With r²SCAN+SOC, we obtain for ZrPt2Se5Te (Cm) (remark: doubtful: it includes the strain energy of another functional's geometry) a formation energy of -0.71 eV per atom.
Calculations on BaCoRuP2 (barium cobalt ruthenium phosphide) (No. 119) with DFT (r2SCAN) yield a formation energy of -0.96 eV per atom.
With hybrid DFT (HSE06), we obtain for intermetallic Nb6VZn (No. 139) a formation energy of 0.06 eV per atom.
With DFT (r2SCAN), we obtain for Y2ScInO (yttrium scandium indium oxide) (No. 123) a formation energy of -1.57 eV per atom.
With DFT (r2SCAN), we obtain for WMnB (tungsten manganese boride) (No. 62) a formation energy of -0.35 eV per atom.
With r²SCAN+rVV10, we obtain for RbTlCuBr6 (rubidium thallium copper bromide) (No. 1) a formation energy of -0.82 eV per atom.
With DFT (r2SCAN), we obtain for PrMnB4 (praseodymium manganese boride) (No. 139) a formation energy of -0.50 eV per atom.
Calculations on Ca3Zn2Ge2 (calcium zinc germanide) (No. 12) with DFT (r2SCAN) yield a formation energy of -0.54 eV per atom.